Simulation summary

Task: estimate the r²SCAN result for rock-salt HfC (at 600 K).
Answer: size of cubic forces relative to harmonic forces in per cent for classical thermal motion 13, Γ_4ph as a percentage of Γ_total for heat-carrying phonons 15 and coherence contribution to lattice thermal conductivity in percent 1

Q: What does r2SCAN+U give for Ba₂Cu₂NiF₁₂ in P1̄ (at 300 K)?
A: The size of cubic forces relative to harmonic forces in per cent for classical thermal motion is 20, the Γ_4ph as a percentage of Γ_total for heat-carrying phonons is 10 and the coherence contribution to lattice thermal conductivity in percent is 16.